{"formula": "Ba4 Cu3 O9 Ti1", "sg": "Pm-3n", "xc": "hybrid DFT (HSE06)", "theoretical bandgap energy [eV]": 2.7}